First-principles data

| Crystal | Symmetry | Method | Distance to the convex hull [meV per atom] | Energy of cohesion [eV/atom] | Density of states at the Fermi energy [per eV per atom] | Bare electronic specific heat coefficient γ [mJ/(mol K²)] | Density ρ [g cm⁻³] | Formation energy with SOC [eV/atom] |
|---|---|---|---|---|---|---|---|---|
| orthorhombic Ni2FeHf3 | Cmmm, No. 65 | r2SCAN meta-GGA | 92 | 5.81 | 0.82 | 11.58 | 12.39 | -0.317 |
| TaNb4V | P4/mmm | r2SCAN meta-GGA | 54 | 6.37 | 1.22 | 17.28 | 9.55 | 0.018 |